First-principles data

Compound & Space group & Case & Functional & Result \\
\hline
Zr$_{2}$Ta$_{4}$Zn$_{3}$C$_{3}$ & C2/c & - & r2SCAN & mean Bader charge (Zr) 1.63 e; mean Bader charge (Ta) 1.25 e; mean Bader charge (Zn) -0.71 e; mean Bader charge (C) -2.04 e \\
ordered NiIn$_{0.5}$Ga$_{0.5}$ & P6$_{3}$/mmc & - & r2SCAN & quadrupole coupling size (In) 102 MHz; highest NQR line (In) 17.0 MHz; field gradient Vzz (Ga) 13.1 ×10²¹ V/m²; field gradient's asymmetry (Ga) 0.00; quadrupole coupling size (Ga) 54.0 MHz; highest NQR line (Ga) 27.0 MHz \\
Rb$_{2}$MnF$_{4}$ (rubidium tetrafluoromanganate(II)) & C2/m & substitutional nickel on the manganese site, 1 in 4 & r2SCAN & net spin moment of the cell 3 μB; largest spin moment on one atom 4.574 μB \\
Au$_{2}$CdGeTe$_{4}$ & Amm2 & - & r2SCAN & density 7.117 g/cm³; mean distance to the nearest neighbour 2.699 Å \\
Y2AlSn2 & P4/mbm & - & r2SCAN & mean Bader basin volume (Y) 17.9 Å³; mean Bader basin volume (Al) 22.4 Å³; mean Bader basin volume (Sn) 33.8 Å³ \\
Sc3Pt2Zn & P-3m1 & - & r2SCAN & reflectance (450 nm) 25 %; reflectance (550 nm) 36 %; reflectance (633 nm) 53 %; reflectance (650 nm) 56 % \\
Mn$_{2}$Ge & I4/mmm & - & r2SCAN & resistivity times mean free path along worst axis 34.0 ×10⁻¹⁶ Ω m²; spin polarisation of current -30 % \\
CoNi$_{7}$ & Fm$\bar{3}$m & - & r2SCAN with spin–orbit coupling & orbital moments (spins along a, Co) 0.081 μB \\